DFT results

formula	symmetry	functional	remark	result
ZrWSe4	P3	r2SCAN+rVV10	-	unit cell volume (Z = 8) 1155 Å³; volume per atom 24.06 Å³
TlCrTe2	P4/mmm	PET-OMat-S (machine-learned potential)	doubtful: it relaxed to a cell whose proportions differ from the given one's by over 8%	unit cell volume (Z = 1) 112.2 Å³
B2 LuAu	-	PBEsol	-	unit cell volume (2 atoms) 42.04 Å³; volume per atom 21.02 Å³
ZnHgGe2P3As	P1	r2SCAN	-	unit cell volume 174.1 Å³; number of formula units Z 1
TlCu(SO4)2	P-3	r2SCAN	-	unit cell volume 163.6 Å³; number of atoms in the cell 12
Mg4BiAsN6	Cm	r2SCAN	-	unit cell volume 316.8 Å³; number of atoms in the cell 24
CsRbAgSb	Ama2	r2SCAN	-	unit cell volume (16 atoms) 647.5 Å³
CaSnO2Se	Amm2	PBE	-	unit cell volume (Z = 2) 181.5 Å³
Sr4Ni3PdIn4	Pm	r2SCAN	-	unit cell volume (12 atoms) 284.4 Å³
Ga2S3	Imm2	LDA	-	unit cell volume (10 atoms) 205.9 Å³
LiGaS2	R3m	PBE	-	unit cell volume (hexagonal axes) 246.7 Å³; number of formula units Z 3
CsHO	Cmc21	r2SCAN	-	unit cell volume 222.6 Å³; number of formula units Z 4